Compound  Space group  System  Method  Remark  Result
BaFeLaO6Ru  P-42c, #112  -  SevenNet-0 (machine-learned potential)  -  volume 13 Å³ per atom
TiFePd4  Cmmm  -  r2SCAN  -  elastic constant (C11) 224 GPa; elastic constant (C12) 141 GPa; elastic constant (C13) 153 GPa; elastic constant (C22) 245 GPa; elastic constant (C23) 136 GPa; elastic constant (C33) 221 GPa
Ba2(AsO4)F  C2/m  -  r2SCAN  -  calculated least direct gap 5.10 eV
GaInTe (11-20)  P3m1, #156  4.2 Å film  HSE12  -  calculated smallest direct gap 1.211 eV
P3Sc4  R-3m, #166  -  r2SCAN  -  resistivity times mean free path along worst axis 198 ×10⁻¹⁶ Ω m²
Sc2HfN  Immm  -  PET-OMAD-S (machine-learned potential)  -  volume 17 Å³ per atom
Ca6Pd2Sn  Immm  -  r2SCAN  -  formation energy -0.6 eV per atom
PbSn2Te3  Cmc21, #36  -  r²SCAN+rVV10  -  net magnetic moment 0.0 μB per atom
CrO3Rb2  Cmce, #64  -  r2SCAN  -  density 3.96 g/cm³; energy above competing phases 26 meV/atom; cohesive energy 4.25 eV/atom
TmVO4  I41/amd  (110) surface, 7.5 Å film  r2SCAN  doubtful: the cell isn't fully relaxed  net magnetic moment 0.3 μB per atom
AlTe  C2/m, #12  -  HSE06  -  calculated band gap 1.5 eV
FrCrTe2  R-3m  -  TASK  -  net magnetic moment 0.8 μB per atom
Ge2InYb2  P4/mbm, #127  -  r2SCAN  -  formation energy -0.7 eV per atom
Au2Bi2Ga  C2/m, #12  -  r2SCAN  -  mean Bader basin volume (Au) 23.7 Å³; mean Bader basin volume (Ga) 15.3 Å³; mean Bader basin volume (Bi) 27.9 Å³
CsXeF7  P213  -  r²SCAN shifted to the HSE06 gap  -  onset of direct absorption at 10 per μm 4.90 eV; direct absorption at 589 nm 0.00 per μm; efficiency of an ideal solar cell 0.5 μm thick by direct absorption 0.0 %
AsLa4Te3  Cmmm, #65  -  r²SCAN+rVV10  -  elastic constant (C11) 102 GPa; elastic constant (C12) 16.6 GPa; elastic constant (C13) 66.9 GPa; elastic constant (C22) 153 GPa; elastic constant (C23) 16.0 GPa; elastic constant (C33) 104 GPa
HfNi2Si  P63/mmc, #194  -  r2SCAN  -  unscreened plasma energy of free electrons 3.76 eV; least unscreened plasma energy over polarisations 2.31 eV; lowest plasmon 16.88 eV; sunlight absorbed by an opaque piece 50 %; daylight through a 10 nm film 31 %; width of hyperbolic range 0.13 eV
Sc4Ni3Si  Pmm2  (001) surface  the study of adsorption in the RPA (on RPBE's orbitals and structures)  -  energy of CO on one atom less that at its best other site, in the RPA 0.24 eV
KMg4SbBi2  P4/mmm  +1.6% uniaxial strain along [001]  PET-OMAD-S (machine-learned potential)  -  lowest optical phonon at the zone centre (negative if imaginary) 42.61 cm⁻¹
La2Zn5Si3  P4mm  -  r2SCAN  -  states at the Fermi level per eV per atom of its element (La 5d) 0.39; states at the Fermi level per eV per atom of its element (La 4f) 0.091; states at the Fermi level per eV per atom of its element (Zn 3d) 0.006; states at the Fermi level per eV per atom of its element (Si 3p) 0.092
F6KRhSr  P312, #149  +0.5% biaxial strain in the (11-20) plane  RS-DDH  -  calculated band gap 7.3 eV
Cu2Ni15Y2  R-3m, #166  -  r2SCAN  -  magnetisation 0.34 T; spin polarisation at Fermi level -71 %
IrLa2Sn2  C2/m, #12  -  r2SCAN  -  electrons per atom (filled shells, Sn 5s) 1.4; band centre from the Fermi level (filled shells, Sn 5s) -7.46 eV; electrons per atom (filled shells, Sn 5p) 2.8; band centre from the Fermi level (filled shells, Sn 5p) -2.23 eV
CaAlCmO4  I4mm, #107  -  r²SCAN shifted to the HSE06 gap  -  onset of direct absorption at 1 per μm 5.02 eV; calculated onset above band gap 0.26 eV; onset of direct absorption at 10 per μm 5.65 eV; direct absorption at 589 nm 0.00 per μm; efficiency of an ideal solar cell 0.5 μm thick by direct absorption 0.0 %